DFT results

| compound | symmetry | functional | remark | ratio of bulk modulus to shear modulus | P-wave velocity V_P [km/s] | transverse elastic wave velocity v_t [km/s] | mean acoustic wave velocity [km/s] | θ_Debye [K] | minimum lattice contribution to the thermal conductivity [W m⁻¹ K⁻¹] |
|---|---|---|---|---|---|---|---|---|---|
| monoclinic Mg2 O5 S1 | C2/m | r2SCAN meta-GGA | - | 1.79 | 6.54 | 3.70 | 4.11 | 526 | 1.4 |
| tetragonal Ga1 Pt9 V2 | P4/mmm | r2SCAN meta-GGA | metallic, and in good metals electrons carry most of the heat | 2.59 | 4.58 | 2.31 | 2.59 | 314 | 0.85 |
| NdRu2Ge2 | I4/mmm | r2SCAN meta-GGA | metallic, and in good metals electrons carry most of the heat | 1.93 | 5.07 | 2.80 | 3.12 | 353 | 0.86 |
| tetragonal Al1 Ge1 Ni6 | P4/mmm | r2SCAN meta-GGA | metallic, and in good metals electrons carry most of the heat | 2.00 | 6.39 | 3.50 | 3.90 | 522 | 1.5 |